TaFeGe in P-62m
functional: r2SCAN
volume scaling exponent of the magnetic moment: 1.62
inverse volume compressibility: 190 GPa

orthorhombic Sc3InS in Pnma
functional: r2SCAN
volume scaling exponent of the magnetic moment: 0.52
inverse volume compressibility: 79.1 GPa

orthorhombic Sc4C2P in Cmcm
functional: r2SCAN
volume scaling exponent of the magnetic moment: 0.30
inverse volume compressibility: 125 GPa

Zr2VPd4As4 in Pm
functional: r2SCAN
volume scaling exponent of the magnetic moment: 2.07
inverse volume compressibility: 129 GPa

tetragonal TiFe5Al4 in P4/mmm
functional: r2SCAN
volume scaling exponent of the magnetic moment: 2.62
inverse volume compressibility: 137 GPa

rhombohedral MnPd3Pt3 in R-3
functional: r2SCAN
volume scaling exponent of the magnetic moment: 0.36
inverse volume compressibility: 204 GPa

Ti6VTe2 in P-62m
functional: r2SCAN
volume scaling exponent of the magnetic moment: 1.95
inverse volume compressibility: 113 GPa

cubic CaAg3Ni4O12 in Im-3
functional: r2SCAN+U
volume scaling exponent of the magnetic moment: 2.32
inverse volume compressibility: 179 GPa

InCrAsO6 in P42nm
functional: r2SCAN+U
volume scaling exponent of the magnetic moment: 1.09
inverse volume compressibility: 222 GPa

double perovskite BaPrMn2O6
functional: r2SCAN+U
remark: 4f moments left out
volume scaling exponent of the magnetic moment: 0.48
inverse volume compressibility: 177 GPa